- In7P3As4 (R3), Si substituting for P, 1 in 6: r2SCAN meta-GGA a 11.26 angstrom, cell length c 10.46 angstrom, average distance from the dopant site to its 4 nearest neighbors 2.565 angstrom, relative change in mean atomic volume 0.514 %
- Na4LiOsO6 (C2/m): r2SCAN meta-GGA hole effective mass along the b axis 6.5 m₀, hole effective mass at 8° from the a* axis 8.6 m₀, hole mass 8° off the c-axis 32 m₀
- MoB3 (R-3m), C substituting for B, sublattice concentration 1/24: r2SCAN+D3(BJ) near-Fermi-level density of states (DOS, window half-width ≈ 0.4 eV) 0.150 states/eV per atom
- triclinic perovskite BiNiO3: r2SCAN+U valence-band effective DOS at 300 K 1.8e+20 per cm³, VB1–VB2 splitting in the spin channel of the VBM 0.13 eV, energy spacing ΔE between the α- and β-spin valence-band tops 0.04 eV
- NdZnB5O10 (P2_1/c): r2SCAN meta-GGA electron mass 17° off the c-axis 0.68 m₀, electron effective mass along b 0.79 m₀, conduction-band effective mass 17° off the bc-plane normal 0.95 m₀
- α-PtO2 (P6_3mc): HSE06+D3 atomic volume 11.4 Å³/atom
- Ba4BiAsO (I4mm): r2SCAN and r2SCAN+rVV10 (remark: signs depend on the cell's orientation) clamped-ion electro-optic coefficient r33 -2.83 pm/V, clamped-ion electro-optic coefficient r51 1.03 pm/V, clamped-ion electro-optic coefficient r13 0.97 pm/V
- LiLuF4 (I41/a): HSEsol calculated band-gap energy 10.01 eV; vs observed: band gap 11.0 eV (scheelite)
- TiRhPtZn (I-4m2): r2SCAN meta-GGA (remark: doubtful: it includes the strain energy of another functional's geometry) ΔHf -0.82 eV per atom
- Sr2NiSi3 (Pmm2): r2SCAN meta-GGA lightness in the CIE L*a*b* color space 67, a* (CIELAB colour) 3, CIELAB b* -6, C* 6
- VCoPt6 (P4/mmm): r2SCAN meta-GGA Fermi-level DOS including spin-orbit effects 0.83 per eV per atom, E_coh (SOC) 5.35 eV per atom
- BaTaSe3 (P6_3/mmc), n-type carriers: r2SCAN+SOC (remark: The undoped crystal's own electrons and holes change the coefficient by 10 μV/K or more up to 10²¹ per cm³ at 300 K, up to 10²¹ at 600 K and up to 10²¹ at 900 K, and the second set's often at heavier doping and lower temperature too. Those values, of which some even have their sign reversed, hang on the overlap, and on giving electrons and holes the same relaxation time. r2SCAN can close a real gap) Seebeck coefficient at 300 K and a carrier concentration of 1e+18 cm⁻³ 3 μV/K, Seebeck coefficient at 300 K and a carrier concentration of 1e+19 cm⁻³ 3 μV/K, Seebeck coefficient at 300 K and a carrier concentration of 1e+20 cm⁻³ 4 μV/K, Seebeck coefficient at 300 K and a carrier concentration of 1e+21 cm⁻³ 13 μV/K
- Rb3KTl2Cl6 (C2/m): r2SCAN+rVV10 vibrational Helmholtz free energy at 50 K 15 meV atom⁻¹, vibrational Helmholtz free energy at 100 K 6 meV atom⁻¹, vibrational Helmholtz free energy at 200 K -27 meV atom⁻¹, vibrational Helmholtz free energy at 298 K -71 meV atom⁻¹, vibrational Helmholtz free energy at 600 K -253 meV atom⁻¹, vibrational Helmholtz free energy at 1000 K -554 meV atom⁻¹
- CuNiFeTe3 (P2_1/m): r2SCAN+rVV10 density of states at the Fermi energy 0.49 per eV per atom
- K2GeBr2Cl2 (I4/mmm): r2SCAN+rVV10 main component Vzz of the EFG tensor at K -0.50 ×10²¹ V/m², asymmetry parameter of the electric field gradient at K 0.00, absolute value of the nuclear quadrupole coupling constant of potassium 0.727 MHz, K NQR frequency ν_NQR (highest line) 0.364 MHz, main component Vzz of the EFG tensor at Ge -0.75 ×10²¹ V/m², asymmetry parameter of the electric field gradient at Ge 0.00
- Hf2VS2Se4 (Cm), lattice fixed to that of Hf2TaS2Se4: rev-vdW-DF2 calculated band-gap energy 0.00 eV
- Mg3N2 (R-3c), (01-12) surface, ending in Mg over N: r2SCAN meta-GGA calculated Eg,surf 1.58 eV
- Ru2NiCu5 (P3m1): DFT-LDA (remark: doubtful: it includes the strain energy of another functional's geometry) ΔHf 0.18 eV per atom
- LuZn12 (I4/mmm): r2SCAN meta-GGA real part ε1 of the complex permittivity for 633 nm light 2.6, ε″(633 nm) 34
- CsAgO(110) on top of cubic PbTiO3(110): r2SCAN+rVV10 shortest interatomic distance across the interface 2.30 angstrom, interface dipole potential step ΔV -2.30 eV
- CsMg3ZnBiAs2 (Pmm2): TPSS calculated band-gap energy 0.54 eV
- MgIn2Te2Se2 (C2): r2SCAN and r2SCAN+rVV10 index of refraction (polarization at polar angle 5° from z, azimuth 0° from x) 2.556, refractive index for light polarized along the b axis 2.596, index of refraction (polarization at polar angle 85° from z, azimuth 180° from x) 2.667
- C8H6N6NiZn (C2/c): r2SCAN+rVV10 main component Vzz of the EFG tensor at Zn -4.57 ×10²¹ V/m², asymmetry parameter of the electric field gradient at Zn 0.27, absolute value of the nuclear quadrupole coupling constant of zinc 13.5 MHz, Zn NQR frequency ν_NQR (highest line) 3.99 MHz, main component Vzz of the EFG tensor at Ni -7.77 ×10²¹ V/m², asymmetry parameter of the electric field gradient at Ni 0.06
- C15H14O5S (P-1): r2SCAN+rVV10 valence-band separation Ev1 − Ev2 0.28 eV
- Sc5GeBi2 (Pnma): r2SCAN meta-GGA 3d orbital population per Sc atom (occupied states) 1.9, occupied Sc 3d band centre relative to EF -1.63 eV, 4s orbital population per Ge atom (occupied states) 1.5, occupied Ge 4s band centre relative to EF -8.76 eV, 4p orbital population per Ge atom (occupied states) 3.5, occupied Ge 4p band centre relative to EF -2.39 eV
- K2MnVBr6 (P2_1/c): r2SCAN+U+rVV10 hole effective mass at 4° from the normal to the ab plane 3.7 m₀, hole effective mass along the b axis 4.3 m₀, mh* (4° from a) 4.6 m₀
- Mg3Ni5O8 (R-3m): r2SCAN+U one-dimensional r.m.s. amplitude of vibration of magnesium atoms at 0 K 0.047 angstrom, one-dimensional r.m.s. amplitude of vibration of nickel atoms at 0 K 0.037 angstrom, one-dimensional r.m.s. amplitude of vibration of oxygen atoms at 0 K 0.052 angstrom
- lithium in hexagonal close-packed cobalt at 550 K: r2SCAN meta-GGA Gibbs free energy of grain boundary segregation -0.170 eV, strongest segregation energy -0.296 eV, volume change per solute atom 0.586 Å³
- Ba2Cr2OSe2F2 (I4/mmm): r2SCAN meta-GGA Ba 5d contribution to N(EF) in states per eV per Ba atom 0.018, Cr 3d contribution to N(EF) in states per eV per Cr atom 0.23, O 2p contribution to N(EF) in states per eV per O atom 0.002, Se 4p contribution to N(EF) in states per eV per Se atom 0.096, F 2p contribution to N(EF) in states per eV per F atom 0.001
- GaP3N6 (P43212): r2SCAN+rVV10 calculated band-gap energy 4.20 eV
- HfSnO (P3m1): DFT-LDA near-Fermi-level density of states (DOS, window half-width ≈ 0.2 eV) 0.299 states/eV per atom, mean Fermi velocity ⟨vF⟩ 6.834 10⁵ m/s
- c-In2O3, Mg–Sn defect pair (Mg_In–Sn_In): HSE06 hybrid DFT (remark: shallow levels aren't counted) maximum stable charge 1 e, lowest stable net charge 0 e